Calculated properties

When a dilute O solute on N's site in AlTi3N4 [Pm-3m] is calculated with r2SCAN (remark: with a chemical potential of -2.84 eV for the replaced atom), the ΔH_sol (elemental solute reference) is -4.54 eV. We ran r2SCAN+U on Na4LiCoF8 [Cmmm] and found that its per-atom electron population of the occupied Co(3d) states is 6.6, its occupied Co 3d band center relative to the valence band maximum is -4.17 eV, its per-atom electron population of the occupied F(2p) states is 5.8 and its occupied F 2p band center relative to the valence band maximum is -1.58 eV. When Ti2Co2Cu [Immm] is calculated with r2SCAN+rVV10, the ΔHf is -0.1 eV atom⁻¹. We ran r2SCAN on LaCuSeS [P21/c] (remark: without LO-TO splitting) and found that its top zone-centre optical mode is 287 cm⁻¹. We ran r2SCAN on La2PdZn [P2_1/m] and found that its volume per atom is 27 Å^3/atom. When CaPt5 [P6/mmm] is calculated with r2SCAN, the EPC constant λ is 0.36, the Σλ_ν/λ for the three lowest phonon branches (ν = 1–3) is 36 %, the superconducting transition temperature is 0.00 K, the Tc (anisotropic) is 0.15 K, the γ (with electron-phonon mass enhancement) is 9.7 mJ/(K² mol of formula units) and the spin-summed density of states at the Fermi energy is 0.50 per eV per atom. When AgCu3F6 [C2/m] is calculated with r2SCAN+U, the Ag-site Vzz is 7.63 ×10²¹ V/m² and the (Vxx − Vyy)/Vzz at the Ag site is 0.39. When BaPd2O3 [I4_1/amd] is calculated with r2SCAN, the density is 6.99 g/cm3, the decomposition energy ΔEd (compound minus competing phases) is 8 meV per atom and the cohesive energy (E_coh) is 4.52 eV atom⁻¹.